{"compound": "Ag2CdSiS4", "space_group": "Pmn21", "system": "Pb substituting for Ag, 1 in 8", "method": "r²SCAN", "ΔE_sub [eV]": 1.22}
{"compound": "RbSrInBr6", "space_group": "P-31c", "method": "r2SCAN+rVV10", "average partial charge on rubidium by Bader partitioning [e]": 0.86, "average partial charge on strontium by Bader partitioning [e]": 1.60, "average partial charge on indium by Bader partitioning [e]": 1.55, "average partial charge on bromine by Bader partitioning [e]": -0.67}
{"compound": "cubic Cu₇Sn", "space_group": "Fm3̄m", "method": "r²SCAN", "real part of the dielectric constant at a wavelength of 633 nm": -13, "imaginary permittivity ε″ at 633 nm": 9.1}
{"compound": "hexagonal ordered Sc₂In₀.₅Ga₀.₅N", "space_group": "P6̄m2", "method": "LDA", "near-Fermi-level density of states (DOS, window half-width ≈ 0.2 eV) [states/eV per atom]": 0.531}
{"compound": "monoclinic MnAs₂O₇", "space_group": "P2₁", "method": "r2SCAN+U", "elastic stiffness C11 [GPa]": 152, "elastic stiffness C12 [GPa]": 46.4, "elastic stiffness C13 [GPa]": 47.2, "elastic stiffness C22 [GPa]": 94.8, "elastic stiffness C23 [GPa]": 60.9, "elastic stiffness C33 [GPa]": 101}
{"compound": "rhombohedral PbSn₄Te₅", "space_group": "R3̄m", "method": "PBEsol", "lowest q = 0 optical phonon frequency ν_opt (minus sign if imaginary) [1/cm]": 26.68}
{"compound": "monoclinic Ca₃AgGa₃", "space_group": "C2/m", "method": "r²SCAN", "resistivity–mean free path product along the worst axis [×10⁻¹⁶ Ω m²]": 31.8}
{"compound": "amorphous B₀.₇Si₀.₂₂Na₀.₀₈O₁.₅₃", "method": "r2SCAN+rVV10", "remark": "a learned potential made the glass", "ρ [g/cm3]": 2.104, "Young modulus [GPa]": 34.786, "average coordination number of the cations": 3.476, "average bond length d_avg [Å]": 1.578, "formation energy E_f [eV atom⁻¹]": -2.626}
{"compound": "rhombohedral Sc₆WO₁₂", "space_group": "R3̄", "system": "carbon-on-oxygen substitution, Wyckoff site 18f, x = 0.02, y = 0.18, z = 0.88", "method": "r2SCAN with HSE06 band edges", "remark": "further charges may be stable", "zero-phonon line for hole capture in charge state 0 [eV]": 2.46, "relaxation energy for hole capture in charge state 0 [eV]": 1.00, "mean phonon energy of the q → q + 1 hole-capture transition with q = 0 [meV]": 85, "Huang–Rhys factor S (lower bound, hole capture, q = 0)": 11.8, "peak emission energy Eem for hole capture at charge 0 (if radiative) [eV]": 1.46}
{"compound": "K8ZnTl10", "space_group": "P4/nnc", "method": "HSE06", "computed electronic band gap [eV]": 0.30}
{"compound": "TaMoCo3Cu", "space_group": "R3m", "method": "WC", "remark": "doubtful: the result may owe much to the strain of another method's geometry", "near-Fermi-level density of states (DOS, window half-width ≈ 0.2 eV) [states/eV per atom]": 1.635, "spin polarization near EF [%]": -30.76, "max. atomic spin moment ms [Bohr magnetons]": 0.998}
{"compound": "amorphous Hf₀.₆₄Si₀.₂Zr₀.₁₆OxNy (N/(N+O) = 0.12)", "method": "r2SCAN+rVV10", "remark": "a learned potential made the glass", "specific heat capacity in the harmonic approximation at 500 K [J/(g K)]": 0.381, "specific heat capacity in the harmonic approximation at 600 K [J/(g K)]": 0.397}
{"compound": "orthorhombic Mg₈B₅N₁₀I", "space_group": "Imma", "method": "r²SCAN", "B0 [GPa]": 81}
{"compound": "cubic YPd₇", "space_group": "Fm3̄m", "method": "r²SCAN", "Y 4d PDOS at EF (states/eV/Y atom)": 0.11, "Pd 4d PDOS at EF (states/eV/Pd atom)": 0.94}
{"compound": "orthorhombic RhPt₅", "space_group": "Cmmm", "method": "r²SCAN", "T_MFA [K]": 588, "Curie-Weiss temperature θCW [K]": 481, "spin-wave bandwidth [meV]": 908}
{"compound": "FeAl2I8", "space_group": "C2/m", "method": "HSE06", "computed electronic band gap [eV]": 3.28}